{"formula": "In3Pd2Sr4", "sg": "C2/m", "xc": "DFT (r2SCAN)", "elastic constant C11 [GPa]": 39.5, "elastic constant C12 [GPa]": 32.7, "elastic constant C13 [GPa]": 18.6, "elastic constant C22 [GPa]": 62.4, "elastic constant C23 [GPa]": 28.4, "elastic constant C33 [GPa]": 48.8}
{"formula": "C18H18CoN4O6", "sg": "P-1", "xc": "r2SCAN+rVV10", "total magnetic moment per atom [μ_B/atom]": 0.06}
{"formula": "Zr–Al–O glass (18.2 at.% Zr, 18.2 at.% Al and 63.6 at.% O)", "case": "S dopant on an O site (S(O)), average over sites", "xc": "hybrid DFT (HSE06)", "remark": "this method missed its lab check; a learned potential made the glass", "vertical charge transition level above the VBM, charge +1 to +2 [eV]": 0.10, "vertical charge transition level below the CBM, charge +1 to +2 [eV]": 5.17, "vertical charge transition level above the VBM, charge +1 to 0 [eV]": 3.27, "vertical charge transition level below the CBM, charge +1 to 0 [eV]": 2.00, "vertical charge transition level above the VBM, charge 0 to +1 [eV]": 0.22, "vertical charge transition level below the CBM, charge 0 to +1 [eV]": 5.05}
{"formula": "PbCa3", "sg": "Pm-3m", "xc": "DFT (r2SCAN)", "Drude plasma frequency [eV]": 0.49, "square root of the mean-square Fermi velocity [×10⁵ m/s]": 2.32, "figure of merit ρ_0λ [×10⁻¹⁶ Ω m²]": 541}